Simulation summary

Crystal & Space group & System & Method & Remark & Surface formation energy [J/m²] \\
\hline
(0 0 1) tetragonal Ni5GeP surface & P4/mmm, #123 & spin-paired calculation & DFT (PBEsol) & - & 2.03 \\
(1 1 2) tetragonal OsNiZr2Sb2 surface & P-4m2, #115 & spin-paired calculation & DFT (r2SCAN) & - & 1.75 \\
(1 0 0) tetragonal Cu3Zr4 surface & I4/mmm, #139 & - & DFT (r2SCAN) & - & 1.93 \\
(1 1 0) monoclinic PdNiSi2 surface & P2_1/m, #11 & spin-paired calculation & DFT (r2SCAN) & - & 1.50 \\
(01-12) rhombohedral Mo6HoSe8 surface & R-3, #148 & outermost layer Se, subsurface Se and Mo & DFT (r2SCAN) & - & 0.58 \\
(1 1 0) orthorhombic tricobalt boride surface & Pnma, #62 & outermost layer CoB, subsurface 4 Co & DFT (r2SCAN) & - & 2.54 \\
breithauptite (NiSb) & P63/mmc & (10-10) surface, no spin & DFT (r2SCAN) & - & 0.88 \\
BaAg2SnS4 & I222 & (010) surface & DFT (r2SCAN) & - & 0.29 \\
(0 1 1) triclinic Ba2P2TeO9 surface & P-1, #2 & outermost layer O, subsurface O and Te & DFT (r2SCAN) & - & 0.38 \\
(1 0 0) monoclinic CdAg2SiSe2S2 surface & C2, #5 & - & DFT (r2SCAN) & may be polar & 0.94 \\
(0001) trigonal ordered Hf0.5Zr1.5Re3Zn surface & P3m1, #156 & - & DFT (r2SCAN) & - & 2.36 \\
L10 CoNi & P4/mmm & (201) surface & DFT (r2SCAN) & - & 2.53 \\
Sc3Ni3Al & Cmcm & (010) surface, no spin & DFT (r2SCAN) & - & 1.57 \\
(1 0 0) tetragonal CuSrGe surface & I4_1md, #109 & film thickness 8.6 Å & optB88-vdW & doubtful: it includes the strain energy of another functional's geometry & 1.04 \\
(0 1 1) monoclinic ordered Cs0.5Rb0.5Cu2F6 surface & P2_1, #4 & - & r2SCAN+rVV10 & may be polar & 0.54 \\
Fe4AlSi3 & P4/mmm & (100) surface, no spin & DFT (r2SCAN) & - & 2.42 \\
(0 1 0) monoclinic SrSbS2I surface & P2_1/m, #11 & film thickness 15.7 Å & DFT (r2SCAN) & doubtful: it includes the strain energy of another functional's geometry & 0.19 \\
TbIrGa3 & Pm-3m & (111) surface & DFT (r2SCAN) & - & 1.41 \\
(1 1 6) tetragonal AlIn2AuPd2Ti3Li2 surface & I-4m2, #119 & - & DFT (r2SCAN) & - & 1.68 \\
(2 -1 1) triclinic CuGd3O6 surface & P-1, #2 & - & r2SCAN+U & - & 0.90 \\
Nb6InSb & Pm-3 & (201) surface & DFT (r2SCAN) & - & 1.99 \\
(1 1 0) cubic GaCoRhNb surface & F-43m, #216 & film thickness 4.3 Å & hybrid DFT (HSE06) & doubtful: it includes the strain energy of another functional's geometry & 2.34 \\
(10-10) ReB2-type ruthenium diboride surface & - & - & DFT (r2SCAN) & - & 2.33 \\
(1 0 0) tetragonal OsLaGe3 surface & I4mm, #107 & film thickness 13.2 Å & DFT (PBEsol) & - & 1.31 \\